DFT results

compound & space group & system & functional & result \\
\hline
rhombohedral CaBi$_{2}$Se$_{4}$ & R$\bar{3}$m & temperature: 900, bands: hse06, carriers: electrons, doping: 19 & AMSET without the carriers' screening of phonons (r2SCAN's bands fitted to HSE06's, without spin-orbit coupling) & mobility of electrons at 900 K by AMSET 26 cm²/(V s); mobility of electrons at 900 K by AMSET along the second-best axis 37 cm²/(V s); share of polar phonons in the pure crystal's scattering of electrons at 900 K 96 %; rate at which polar phonons scatter electrons in the pure crystal at 900 K 223.7 per ps; mobility with 10¹⁹ electrons per cm³ at 900 K by AMSET 24 cm²/(V s); conductivity with 10¹⁹ electrons per cm³ at 900 K by AMSET 38 S/cm \\
Be2SnGeP4 & I-4 & - & AMSET without the carriers' screening of phonons (r2SCAN's bands fitted to HSE06's, with spin-orbit coupling) & mobility of electrons at 900 K by AMSET 58 cm²/(V s); peak power factor with electrons at 900 K by AMSET 66.9 μW/(cm K²); Seebeck coefficient with 10¹⁹ electrons per cm³ at 900 K by AMSET -453 μV/K; peak figure of merit with electrons at 900 K for an assumed lattice 1.67; mobility of electrons at 900 K by AMSET along the second-best axis 75 cm²/(V s); rate at which polar phonons scatter electrons in the pure crystal at 900 K 51.3 per ps \\